According to PBEsol, with HSE06's band energies, zinc blende AlAs [F-43m, No. 216] has an ambipolar mobility of 296 cm²/(V s). At the DFT (r2SCAN) level, orthorhombic BaPt4B [Pnma, No. 62] shows a volume of 17.5 Å³ per atom.